r2SCAN meta-GGA gives Sr3Co2Sn7 (space group Cmmm, No. 65) a states at the Fermi level per eV per atom of its element (Sr 4d) of 0.29, a states at the Fermi level per eV per atom of its element (Co 3d) of 1.04, a states at the Fermi level per eV per atom of its element (Sn 5s) of 0.072 and a states at the Fermi level per eV per atom of its element (Sn 5p) of 0.39.

r2SCAN+U predicts that Sr2VO4 (space group P2_1/c, No. 14) has a hole mass (along b) of 16 m_e and a hole mass (at 2° from a) of 17 m_e.

r2SCAN with HSE06 band edges predicts that Li substituting for Sr in Sr5Ti2N6 (space group C2/c, No. 15) (Wyckoff site 8f, x = 0.04, y = 0.24, z = 0.0, optimal growth conditions for forming this defect) (remark: further charges may be stable) has a formation energy with Fermi level in mid gap of 1.68 eV.

r2SCAN meta-GGA gives KSrNpO4 (space group I4mm, No. 107) a site moments (Np) of 1.72 μB.

r2SCAN+rVV10 gives BiSbTe3 (space group R3m, No. 160) (T = 600 K) a cubic forces at classical thermal displacements percent of harmonic of 29, a four phonon percent of heat carrying phonons scattering of 14 and a tunnelling percent of conductivity of 20.

r2SCAN with spin–orbit coupling predicts that p-type conduction in α-Si3N4 has a Seebeck coefficient at 300 K (doping 1e+18 per cm³) of 669 μV/K, a Seebeck coefficient at 300 K (doping 1e+19 per cm³) of 471 μV/K, a Seebeck coefficient at 300 K (doping 1e+20 per cm³) of 271 μV/K and a Seebeck coefficient at 300 K (doping 1e+21 per cm³) of 63 μV/K.

DD-RSH-CAM gives a Cu antisite on the Cd site in wurtzite-stannite Cu2CdSiS4 a transition level above valence band (0/-1) of 1.06 eV and a transition level below conduction band (0/-1) of 1.94 eV.

r2SCAN meta-GGA gives SrPtPuO6 (space group P-31c, No. 163) an effective density of valence states at 300 K of 2.8e+20 per cm³, a distance to the next valence band of its spin of 0.00 eV and a distance to the valence top of the other spin of 0.27 eV.

r2SCAN meta-GGA gives CaLa2Pd (space group Cmcm, No. 63) a plasma frequency of 2.45 eV, a rms Fermi velocity of 2.88 ×10⁵ m/s, a resistivity times mean free path of 25.6 ×10⁻¹⁶ Ω m², a lowest plasma frequency of 2.04 eV, a highest plasma frequency of 2.96 eV and a resistivity times mean free path along best axis of 18.8 ×10⁻¹⁶ Ω m².

HSE06+BSE gives Gd2CN2O2 (space group P-3m1) (on the lattice of Ho2CN2O2) (remark: doubtful) a binding energy of the lowest direct exciton of 0.657 eV and a refractive index at 589 nm with excitons of 2.073.

r2SCAN meta-GGA gives FeTi2O5 (space group C2/c, No. 15) a density of 4.54 g/cm³, an energy above competing phases of 29 meV/atom and a cohesive energy of 6.35 eV/atom.

r2SCAN+rVV10 predicts that the (110) surface of Mg(NH3)(H5BN)2 (space group P21/c) (ending in half a plane of H over half a plane of H, HB, 2 H (out of H2B), half a plane of N2H4, half a plane of H, half a plane of N2H4, B (out of H2B), half a plane of H, 2 H, 2 H, MgN2, half a plane of H and MgH2) has a surface energy of 0.26 J/m2.